DFT results

| formula | space group | system | functional | remark | result |
|---|---|---|---|---|---|
| Ir2 Mo1 Rh1 | Ama2, no. 40 | - | DFT-r2SCAN | - | energy above hull 0.0 meV/atom; cohesive energy 6.67 eV/atom; states at Fermi level 0.63 per eV per atom; unenhanced Sommerfeld coefficient 5.92 mJ/(mol K²); density 16.99 g/cm³; formation energy with spin-orbit coupling -0.335 eV/atom |
| glassy Ge₃₅Te₃₄S₃₁ (at.%) | - | - | r2SCAN+rVV10 | a learned potential made the glass | vibrational entropy at 300 K 4.68 k_B per atom; zero-point energy 30.5 meV/atom |
| Mo3 N4 P1 | R3m, no. 160 | - | PET-MAD, harmonic, at constant volume, on a structure that the potential relaxed and DFT didn't | - | harmonic heat capacity at 298 K by a learned potential 142.4 J/(mol K) |
| Al2 Co1 Ru1 | P4/mmm, no. 123 | - | DFT-r2SCAN | - | energy above hull 9 meV/atom; cohesive energy 5.18 eV/atom; states at Fermi level 0.40 per eV per atom; unenhanced Sommerfeld coefficient 3.76 mJ/(mol K²); density 7.13 g/cm³ |
| Br6 Nd4 S3 | C2/c, no. 15 | - | r2SCAN+rVV10 | - | isochoric heat capacity (50 K) 138 J/(mol K); isochoric heat capacity (100 K) 234 J/(mol K); isochoric heat capacity (200 K) 294 J/(mol K); isochoric heat capacity (298 K) 309 J/(mol K); isochoric heat capacity (600 K) 321 J/(mol K); isochoric heat capacity (1000 K) 322 J/(mol K) |
| (112̄0)-oriented Ca1 Rh1 Sb2 surface | R3m, no. 160 | 4.3 Å slab | PBEsol+DMFT | - | electronic heat capacity coefficient γ 10.052 mJ/(mol K²) |
| Pd2 Sr1 Zn9 | I4₁/amd, no. 141 | - | DFT-r2SCAN | - | energy above hull 6 meV/atom; cohesive energy 2.30 eV/atom; states at Fermi level 0.49 per eV per atom; unenhanced Sommerfeld coefficient 13.8 mJ/(mol K²); density 7.58 g/cm³ |
| KCuPuSeS2 | P21/m | - | r2SCAN+rVV10 | - | energy above hull 42 meV/atom; cohesive energy 4.34 eV/atom; states at Fermi level 0.46 per eV per atom; unenhanced Sommerfeld coefficient 6.48 mJ/(mol K²); density 5.41 g/cm³; formation energy with spin-orbit coupling -1.417 eV/atom |